orthorhombic RbAuH (Cmmm) by r²SCAN+rVV10 => shear modulus 7.5 GPa, Young's modulus 19.8 GPa, Poisson ratio 0.33, density 6.66 g/cm³, hydrostatic bulk modulus 18.8 GPa, universal anisotropy index 5.8